crystal	symmetry	system	theory	remark	result
scandium tantalate (ScTaO4)	#30	magnesium replacing scandium (Mg_Sc)	r2SCAN with HSE06 band edges	further charges may be stable	no-phonon line energy for electron trapping by the defect in charge state 0 4.27 eV; Franck–Condon shift for electron capture at charge 0 1.29 eV; mean energy of the phonons coupled to electron capture by a center of charge 0 58 meV; lower limit on the Huang–Rhys factor for electron capture by a center of charge 0 22.2; classical electron capture barrier ΔE_b (initial charge 0) 1.72 eV; emission peak energy for radiative electron capture in charge state 0 2.98 eV
X1-LSO	-	oxygen self-interstitial (O_i)	r2SCAN with HSE06 band edges	further charges may be stable	no-phonon line energy for electron trapping by the defect in charge state 0 3.72 eV; Franck–Condon shift for electron capture at charge 0 3.96 eV
Ba2Zr7O16	#148	oxygen vacancy defect (v_O), 18f (0.01, 0.29, 0.14)	r2SCAN with HSE06 band edges	further charges may be stable	no-phonon line energy for hole trapping by the defect in charge state +1 3.69 eV; relaxation energy for hole capture in charge state +1 1.21 eV; average phonon energy ⟨ħω⟩ for hole trapping at a defect of charge +1 52 meV; lower-bound Huang-Rhys factor for capture of a hole by the defect with charge +1 23.4; classical energy barrier for hole capture by multiphonon emission at charge +1 1.28 eV; emission maximum assuming radiative hole capture by a center of charge +1 2.49 eV
Ba3P6O6N8	#147	fluorine replacing oxygen (F_O)	r2SCAN with HSE06 band edges	further charges may be stable	no-phonon line energy for hole trapping by the defect in charge state 0 3.20 eV; relaxation energy for hole capture in charge state 0 2.60 eV; average phonon energy ⟨ħω⟩ for hole trapping at a defect of charge 0 47 meV; lower-bound Huang-Rhys factor for capture of a hole by the defect with charge 0 55.2; classical energy barrier for hole capture by multiphonon emission at charge 0 0.04 eV
K5Na3Mo4O16	P1	K on Na's site, site 1a at 0.34 0.67 0.68	r2SCAN with HSE06 band edges	-	no-phonon line energy for electron trapping by the defect in charge state +1 4.74 eV; Franck–Condon shift for electron capture at charge +1 2.04 eV; mean energy of the phonons coupled to electron capture by a center of charge +1 47 meV; classical electron capture barrier ΔE_b (initial charge +1) 0.90 eV; emission peak energy for radiative electron capture in charge state +1 2.70 eV; emission linewidth at 300 K for electron capture by the +1 charge state 0.86 eV
BaGa2Si2O8	C2/c	Al on Si's site, site 8f at 0.14 0.07 0.9	r2SCAN with HSE06 band edges	further charges may be stable	no-phonon line energy for electron trapping by the defect in charge state 0 4.70 eV; Franck–Condon shift for electron capture at charge 0 1.73 eV; mean energy of the phonons coupled to electron capture by a center of charge 0 57 meV; emission peak energy for radiative electron capture in charge state 0 2.97 eV; emission linewidth at 300 K for electron capture by the 0 charge state 0.83 eV
Bi3InSn2Se8	#12	manganese replacing indium (Mn_In)	r2SCAN+rVV10 with HSE06 band edges	further charges may be stable	no-phonon line energy for electron trapping by the defect in charge state 0 0.48 eV
BiGaTeO6	#149	antisite bismuth on the gallium sublattice (Bi_Ga)	r2SCAN with HSE06 band edges	further charges may be stable	no-phonon line energy for electron trapping by the defect in charge state +2 2.17 eV; Franck–Condon shift for electron capture at charge +2 1.08 eV; mean energy of the phonons coupled to electron capture by a center of charge +2 72 meV; lower limit on the Huang–Rhys factor for electron capture by a center of charge +2 15.1; classical electron capture barrier ΔE_b (initial charge +2) 0.27 eV; emission peak energy for radiative electron capture in charge state +2 1.09 eV
indium gallium zinc oxide (ZnInGaO4)	#63	magnesium replacing indium (Mg_In)	r2SCAN with HSE06 band edges	further charges may be stable	no-phonon line energy for electron trapping by the defect in charge state 0 1.65 eV; Franck–Condon shift for electron capture at charge 0 1.00 eV; mean energy of the phonons coupled to electron capture by a center of charge 0 49 meV; lower limit on the Huang–Rhys factor for electron capture by a center of charge 0 20.4; classical electron capture barrier ΔE_b (initial charge 0) 0.10 eV; emission peak energy for radiative electron capture in charge state 0 0.65 eV
wolframite-type indium vanadate	#13	vanadium vacancy defect (Va_V)	r2SCAN with HSE06 band edges	further charges may be stable	no-phonon line energy for electron trapping by the defect in charge state 0 1.55 eV; Franck–Condon shift for electron capture at charge 0 0.74 eV; mean energy of the phonons coupled to electron capture by a center of charge 0 80 meV; lower limit on the Huang–Rhys factor for electron capture by a center of charge 0 9.2; classical electron capture barrier ΔE_b (initial charge 0) 0.23 eV; emission peak energy for radiative electron capture in charge state 0 0.82 eV
Cu2O3	Fdd2	interstitial O	r2SCAN with HSE06 band edges	-	no-phonon line energy for electron trapping by the defect in charge state +1 1.08 eV; Franck–Condon shift for electron capture at charge +1 0.97 eV; mean energy of the phonons coupled to electron capture by a center of charge +1 25 meV; lower limit on the Huang–Rhys factor for electron capture by a center of charge +1 39.1; classical electron capture barrier ΔE_b (initial charge +1) 0.00 eV
α-germanium telluride	-	zirconium replacing germanium (Zr_Ge)	r2SCAN+rVV10 with HSE06 band edges	further charges may be stable	no-phonon line energy for hole trapping by the defect in charge state +1 0.53 eV; relaxation energy for hole capture in charge state +1 0.10 eV; average phonon energy ⟨ħω⟩ for hole trapping at a defect of charge +1 13 meV; lower-bound Huang-Rhys factor for capture of a hole by the defect with charge +1 7.5; classical energy barrier for hole capture by multiphonon emission at charge +1 0.48 eV; emission maximum assuming radiative hole capture by a center of charge +1 0.43 eV
ordered Sc0.5Al0.5N	#26	antisite aluminum on the nitrogen sublattice (Al_N), Wyckoff site 2a, x = 0, y = 0.18, z = 0.56	r2SCAN with HSE06 band edges	further charges may be stable	no-phonon line energy for hole trapping by the defect in charge state +2 2.37 eV; relaxation energy for hole capture in charge state +2 0.62 eV; average phonon energy ⟨ħω⟩ for hole trapping at a defect of charge +2 64 meV; lower-bound Huang-Rhys factor for capture of a hole by the defect with charge +2 9.6; classical energy barrier for hole capture by multiphonon emission at charge +2 1.24 eV; emission maximum assuming radiative hole capture by a center of charge +2 1.75 eV
Cu6NbVTe8	#111	fluorine replacing tellurium (F_Te), Wyckoff 4n, x = 0.25, y = 0.25, z = 0.37	r2SCAN+rVV10 with HSE06 band edges	-	no-phonon line energy for electron trapping by the defect in charge state +1 0.95 eV; Franck–Condon shift for electron capture at charge +1 0.09 eV; mean energy of the phonons coupled to electron capture by a center of charge +1 32 meV; lower limit on the Huang–Rhys factor for electron capture by a center of charge +1 2.8; classical electron capture barrier ΔE_b (initial charge +1) 2.03 eV; emission peak energy for radiative electron capture in charge state +1 0.86 eV
lithium niobate-type magnesium titanate	-	niobium replacing titanium (Nb_Ti)	r2SCAN with HSE06 band edges	-	no-phonon line energy for hole trapping by the defect in charge state 0 4.35 eV; relaxation energy for hole capture in charge state 0 0.45 eV; average phonon energy ⟨ħω⟩ for hole trapping at a defect of charge 0 83 meV; lower-bound Huang-Rhys factor for capture of a hole by the defect with charge 0 5.5; classical energy barrier for hole capture by multiphonon emission at charge 0 8.35 eV; emission maximum assuming radiative hole capture by a center of charge 0 3.89 eV
BaAl4S7	#31	potassium replacing barium (K_Ba)	r2SCAN with HSE06 band edges	-	no-phonon line energy for electron trapping by the defect in charge state 0 3.27 eV; Franck–Condon shift for electron capture at charge 0 0.60 eV; mean energy of the phonons coupled to electron capture by a center of charge 0 41 meV; lower limit on the Huang–Rhys factor for electron capture by a center of charge 0 14.6; classical electron capture barrier ΔE_b (initial charge 0) 2.95 eV; emission peak energy for radiative electron capture in charge state 0 2.67 eV
sulvanite-type Cu3TaTe4	-	Dy on Cu's site	r2SCAN+rVV10 with HSE06 band edges	-	no-phonon line energy for hole trapping by the defect in charge state 0 1.19 eV; relaxation energy for hole capture in charge state 0 0.06 eV; emission maximum assuming radiative hole capture by a center of charge 0 1.13 eV; full width at half maximum of the emission band at 300 K for hole capture at charge 0 0.13 eV
Sr2Zn2O2SeS	#156	oxygen vacancy defect (v_O), 1c site (2/3, 1/3, 0.94)	r2SCAN with HSE06 band edges	further charges may be stable	no-phonon line energy for hole trapping by the defect in charge state 0 1.56 eV; relaxation energy for hole capture in charge state 0 0.73 eV; average phonon energy ⟨ħω⟩ for hole trapping at a defect of charge 0 23 meV; lower-bound Huang-Rhys factor for capture of a hole by the defect with charge 0 32.5; classical energy barrier for hole capture by multiphonon emission at charge 0 0.23 eV; emission maximum assuming radiative hole capture by a center of charge 0 0.83 eV
C6H6N4O3Pb	P-1	N vacancy, site 2i at 0.32 0.63 0.91	r2SCAN+rVV10 with HSE06 band edges	further charges may be stable; Its formation energy is below zero at every Fermi level, so either the crystal takes up this defect in bulk, or a competing phase that would limit it isn't listed	no-phonon line energy for hole trapping by the defect in charge state 0 2.51 eV; relaxation energy for hole capture in charge state 0 1.10 eV; average phonon energy ⟨ħω⟩ for hole trapping at a defect of charge 0 148 meV; classical energy barrier for hole capture by multiphonon emission at charge 0 0.45 eV; emission maximum assuming radiative hole capture by a center of charge 0 1.41 eV; full width at half maximum of the emission band at 300 K for hole capture at charge 0 0.95 eV
NaGaO2	Pna21	C on O's site, site 4a at 0.04 0.59 0.36	r2SCAN with HSE06 band edges	further charges may be stable	no-phonon line energy for electron trapping by the defect in charge state +2 2.36 eV; Franck–Condon shift for electron capture at charge +2 1.36 eV; mean energy of the phonons coupled to electron capture by a center of charge +2 93 meV; classical electron capture barrier ΔE_b (initial charge +2) 0.19 eV; emission peak energy for radiative electron capture in charge state +2 1.00 eV; emission linewidth at 300 K for electron capture by the +2 charge state 0.86 eV